{"formula": "Mg2PbSiBi4", "sg": "I-4", "xc": "HISS", "volume of the conventional unit cell (Z = 2) [Å³]": 566.3}
{"formula": "CaTi₂WO₈", "sg": "C2/m", "xc": "HSE06", "unit cell volume [Å³]": 295.5, "number of formula units Z": 2}
{"formula": "C₄H₆AgN₃O₅", "sg": "Pnma", "xc": "r²SCAN+rVV10", "unit cell volume [Å³]": 725.0, "number of atoms in the cell": 76, "volume per atom [Å³]": 9.540}
{"formula": "HfNb₂MoN₄", "sg": "Cm", "xc": "PET-MAD-S 1.6 (machine-learned potential)", "unit cell volume (Z = 2) [Å³]": 170.7}
{"formula": "Ba8Ca8La8Bi7AsO48", "sg": "C2/m", "xc": "r²SCANh", "conventional cell volume [Å³]": 2408, "number of atoms in the cell": 160}
{"formula": "hexagonal Lu₂O₃", "xc": "SevenNet-l3i5+D3(BJ) (machine-learned potential)", "volume of the unit cell [Å³]": 62.17, "number of formula units Z": 1, "volume per atom [Å³]": 12.43}
{"formula": "paraelectric hexagonal ScMnO₃", "xc": "SevenNet-l3i5 (machine-learned potential)", "unit-cell volume [Å³]": 115.8, "number of formula units Z": 2}
{"formula": "cubic perovskite KMgF3", "sg": "Pm-3m", "xc": "PBE", "volume of the unit cell [Å³]": 66.48, "number of formula units Z": 1}
{"formula": "ordered Ge₀.₅Si₀.₅O₂", "sg": "C2", "xc": "LDA", "unit cell volume [Å³]": 342.6, "number of atoms in the cell": 24}
{"formula": "ScMg₅", "sg": "P3̄m1", "xc": "r²SCAN", "conventional cell volume (Z = 1) [Å³]": 136.4}
{"formula": "Al₃NP₂", "sg": "P3m1", "xc": "MACE-MPA-0+D3(BJ) (machine-learned potential)", "unit cell volume [Å³]": 100.0, "number of atoms in the cell": 6}
{"formula": "Sn₂SSe", "sg": "P4/mmm", "xc": "PBEsol", "volume of the unit cell [Å³]": 99.73, "number of formula units Z": 1}
{"formula": "Sc₄As₃S", "sg": "Cmmm", "xc": "MACE-MPA-0 (machine-learned potential)", "cell volume (16 atoms) [Å³]": 319.5}
{"formula": "Gd2Si2O7", "sg": "C2/m", "xc": "HSE12", "unit-cell volume [Å³]": 295.3, "number of atoms in the cell": 22}
{"formula": "CsCl-type TmCd", "sg": "Pm3̄m", "xc": "SCAN", "conventional cell volume [Å³]": 48.34, "number of formula units Z": 1}
{"formula": "Co₃Fe₃Cu₂", "sg": "Cmmm", "xc": "r²SCAN", "cell volume V [Å³]": 182.5, "number of formula units Z": 2}
{"formula": "BaSrO₈", "sg": "C2", "xc": "MACE-MPA-0 (machine-learned potential)", "volume of the unit cell [Å³]": 280.5, "number of formula units Z": 2}
{"formula": "ZnMoN₂", "sg": "P6₃mc", "xc": "r²SCANh", "volume of the unit cell (Z = 2) [Å³]": 82.88, "volume per atom [Å³]": 10.36}
{"formula": "C₁₀H₁₃Cl₃S₂Se", "sg": "P1̄", "xc": "r²SCAN+rVV10", "volume of the unit cell (Z = 2) [Å³]": 707.0}
{"formula": "TaIr₄Ge", "sg": "P2₁/m", "xc": "r²SCAN", "unit-cell volume [Å³]": 357.6, "number of atoms in the cell": 24, "volume per atom [Å³]": 14.90}
{"formula": "AuBe5-type ZrNi₅", "sg": "F4̄3m", "xc": "r²SCAN", "unit cell volume [Å³]": 293.8, "number of atoms in the cell": 24}
{"formula": "BaPd₂Sn₂", "sg": "C2/m", "xc": "r²SCAN", "unit cell volume (Z = 2) [Å³]": 253.4, "volume per atom [Å³]": 25.34}
{"formula": "LiS", "sg": "Fm-3m", "xc": "PBE", "unit cell volume [Å³]": 125.8, "number of atoms in the cell": 8, "volume per atom [Å³]": 15.73}
{"formula": "Ag2CoBr4", "sg": "I-42m", "xc": "HSE06", "cell volume (14 atoms) [Å³]": 455.9, "volume per atom [Å³]": 32.56}
{"formula": "CuInW₂O₈", "sg": "C2/c", "xc": "PBEsol", "volume of the unit cell [Å³]": 550.9, "number of atoms in the cell": 48}
{"formula": "cubic ZrO", "xc": "HISS+SOC", "unit-cell volume [Å³]": 93.54, "number of atoms in the cell": 8}
{"formula": "Bi2NiAlO6", "sg": "R3", "xc": "PET-OMat-S (machine-learned potential)", "cell volume V (hexagonal axes, Z = 3) [Å³]": 365.1}
{"formula": "Li₃Au₈", "sg": "C2/m", "xc": "r²SCAN", "unit cell volume [Å³]": 362.0, "number of formula units Z": 2}
{"formula": "NbS₂", "sg": "R3̄m", "xc": "rev-vdW-DF2", "unit cell volume (hexagonal axes, 9 atoms) [Å³]": 175.6, "volume per atom [Å³]": 19.51}
{"formula": "CuSnF₆", "sg": "P1̄", "xc": "PBEsol", "unit cell volume [Å³]": 108.7, "number of formula units Z": 1}
{"formula": "Cs2RbVBr6", "sg": "Fm-3m", "xc": "r²SCAN+U+rVV10", "unit cell volume [Å³]": 1481, "number of formula units Z": 4}
{"formula": "ZrRuPdSi₂", "sg": "I4̄m2", "xc": "PBEsol", "unit cell volume (10 atoms) [Å³]": 152.6, "volume per atom [Å³]": 15.26}